Calculated properties

Compound, Space group, Theory, Remark, Result
CoPt2Pd, R-3m, PBEsol+SOC, -, net moment per formula unit 2.88 μB
WOCl4, I4, r²SCAN+rVV10, -, total magnetic moment per formula unit 0.00 μB
Hf22In13Ga7, I4mm, r2SCAN, -, net magnetic moment 0.00 μB/formula unit
Tl2Si2O5, Pbcn, HSEsol, -, total spin moment 0.00 μB/formula unit
Zr3PbC2, P63/mmc, r2SCAN, -, total spin moment per formula unit 0.00 μB
Zr2CoNi, Amm2, r2SCAN, -, total magnetic moment per formula unit 0.00 μB
Sr2Rh4SnSb3, P-4m2, r2SCAN, the magnetic order is undecided, magnetic moment 0.57 μB per formula unit
FeCo4NiPd2, Cm, PBEsol, another spin order may be lower, magnetic moment 10.81 μB/formula unit
Li2PdIn, F-43m, r²SCAN+rVV10, -, net magnetisation per formula unit 0.00 Bohr magnetons
W14O41(O2), P-1, r2SCAN, -, magnetic moment 0.00 μB/formula unit
Ba2BiO3I, P2_1/m, r²SCAN+rVV10, -, total magnetization 0.00 μB per formula unit
YTa3Ir2B4, Pmmm, PBE, -, total magnetization 0.00 μB per formula unit
BaReF6, R-3, HSE06, other calculations of this phase find no net moment, total magnetic moment 3.00 μB per formula unit
Rb3VCl6, C2/c, r²SCAN+U+rVV10, -, magnetic moment 2.0 μB per formula unit
Cu2Hg3S2Cl6, P-1, r²SCAN+rVV10, -, magnetic moment per formula unit 0.00 μB
In7AlP8, F-43m, r²SCAN+rVV10, -, magnetic moment per formula unit 0.00 μB
BaHgO2, R-3m, HSE06, -, magnetic moment per formula unit 0.00 μB
Ca2AuBi, Fm-3m, r²SCAN+rVV10, -, magnetic moment 0.00 μB/formula unit
Bi2MnTe4, R-3m, r2SCAN, in its own antiferromagnetic order, net magnetisation per formula unit 0.00 Bohr magnetons
V5Ge3C, P63/mcm, r2SCAN, -, magnetic moment 0.00 μB per formula unit
NaFeF4, P2_1/c, PBE+U, -, total magnetic moment 0.00 μB per formula unit
Ti2CuAu, Pmma, r2SCAN, -, net magnetic moment 0.00 μB per formula unit
Fe6CoPt2Ni, P4mm, TM, another spin order may be lower, net moment per formula unit 20.04 μB
Ca2CdWO6, P2_1/c, r2SCAN, -, magnetic moment 0.00 μB per formula unit
Li2CrO3, Cc, LDA, another spin order may be lower, total magnetic moment 2.00 μB per formula unit
WNi7, Fm-3m, LDA (VWN), doubtful, total magnetization 0.00 μB per formula unit
Rb2HgSnTe4, I-42m, HSE06+D3, -, magnetic moment per formula unit 0.00 μB
Mg2P3Cl, C2/c, r2SCAN, -, total magnetic moment 0.00 μB per formula unit
Co4Zn2GaGe, R-3m, r2SCAN, -, magnetic moment per formula unit 0.00 μB
cubic perovskite LiBaH3, -, r2SCAN, -, total magnetic moment 0.00 μB/formula unit
Ce3Pt3In2Sn, Amm2, r2SCAN, -, total magnetic moment per formula unit 0.00 μB
Cs2GaAlH4, Amm2, r2SCAN, -, total magnetization 0.00 μB per formula unit